With r2SCAN, we obtain for In3GaAl2Sb6 in Pm a cell volume V of 385.6 Å³ and a number of formula units Z of 1.
Calculations on MgCd5O6 in P31m with SevenNet-0 (machine-learned potential) yield a conventional cell volume of 193.8 Å³ and a number of formula units Z of 1.
Calculations on Ni4Cu4Zn in I4/mmm with r2SCAN yield a unit cell volume (18 atoms) of 199.4 Å³.
Calculations on Pr7C3Br10 in P-1 with r2SCAN+rVV10 yield a cell volume (Z = 2) of 1167 Å³ and a volume per atom of 29.18 Å³.
With HSE06, we obtain for Mg2Hg3Zn2Te7 in R3m a conventional cell volume (hexagonal axes) of 1388 Å³, a number of atoms in the cell of 42 and a volume per atom of 33.04 Å³.
With r2SCAN+rVV10, we obtain for BiSbTe4 in Cm a unit cell volume of 830.4 Å³ and a number of formula units Z of 4.
With r2SCAN+rVV10, we obtain for TaWRhNi5 in Amm2 a conventional cell volume (Z = 2) of 194.3 Å³.
Calculations on MgCu2-type SrAl2 in Fd-3m with PBEsol yield a cell volume V of 552.0 Å³, a number of atoms in the cell of 24 and a volume per atom of 23.00 Å³.
With HSE06, we obtain for CaSc2Ir3 in P4/mmm a volume of the conventional unit cell of 104.7 Å³ and a number of atoms in the cell of 6.
With r2SCAN+D4, we obtain for N2S3O in Cc a volume of the unit cell of 467.0 Å³ and a number of atoms in the cell of 24.
With PBEsol, we obtain for PdNi in P3m1 a cell volume V of 50.88 Å³ and a number of atoms in the cell of 4.
Calculations on CoNi7B4 in Amm2 with SevenNet-0 (machine-learned potential) yield a unit cell volume (24 atoms) of 211.4 Å³.
Calculations on Cu2ZnSnS4 in Pmn21 with PET-OMat-S+D3(BJ) (machine-learned potential) yield a unit-cell volume (16 atoms) of 312.4 Å³.
With PBEsol, we obtain for In3AlN4 in Pm a cell volume of 112.7 Å³, a number of formula units Z of 1 and a volume per atom of 14.09 Å³.
With r2SCAN, we obtain for AgHgCdSiS4 in I-4 a unit cell volume (Z = 2) of 383.6 Å³.
Calculations on K2Au2SnS4 in P-1 with RPBE yield a unit-cell volume of 680.9 Å³ and a number of formula units Z of 2.
Calculations on Ca2Bi3 in C2/m with PBEsol yield a unit cell volume (10 atoms) of 313.2 Å³.
Calculations on NaMg2 in Cmcm with r2SCAN yield a unit cell volume (Z = 4) of 307.1 Å³ and a volume per atom of 25.59 Å³.
With MACE-MPA-0 (machine-learned potential), we obtain for AgInSe2 (silver indium selenide) in R-3m a volume of the unit cell (hexagonal axes) of 276.7 Å³ and a number of formula units Z of 3.
With AM05, we obtain for WC2 in P6222 a unit cell volume (9 atoms) of 77.66 Å³.
Calculations on Sc2NbCrC3 in C2/m with r2SCAN yield a conventional cell volume (28 atoms) of 367.6 Å³ and a volume per atom of 13.13 Å³.
Calculations on Cu2Ti3TeP6O24 in R3 with PBEsol yield a cell volume (hexagonal axes) of 1371 Å³, a number of formula units Z of 3 and a volume per atom of 12.70 Å³.
With r2SCAN, we obtain for Cu5Si (pentacopper silicide) in Amm2 a volume of the unit cell (Z = 2) of 139.2 Å³.
With r2SCAN, we obtain for Ti7SnNb4O26 in P2/m a conventional cell volume (Z = 2) of 978.1 Å³.
Calculations on W2Mo2S7Se in Pm with GFN1-xTB (tight binding) (remark: doubtful: it relaxed to a cell whose proportions differ from the given one's by over 8%) yield a unit cell volume of 210.4 Å³ and a number of formula units Z of 1.
With r2SCAN+rVV10, we obtain for TlAgSbTe3 in P21/m a unit-cell volume (Z = 2) of 374.3 Å³ and a volume per atom of 31.19 Å³.
Calculations on Hf2CO in I41/amd with WC yield a unit cell volume (16 atoms) of 192.1 Å³.
Calculations on LiGaS2 (lithium thiogallate) in P-3m1 with PBEsol yield a cell volume V of 65.08 Å³ and a number of formula units Z of 1.
With r2SCAN, we obtain for NbCoSn in F-43m a unit-cell volume of 208.6 Å³ and a number of atoms in the cell of 12.
Calculations on Ce2RuN4 in I4/mmm with r2SCAN yield a volume of the conventional unit cell (14 atoms) of 179.9 Å³.
With rev-vdW-DF2, we obtain for Sn2Ge2S2TeSe in Pm a cell volume (8 atoms) of 201.9 Å³.
With r2SCAN+rVV10, we obtain for Lu2CI2 in P-3m1 a unit-cell volume of 126.1 Å³ and a number of formula units Z of 1.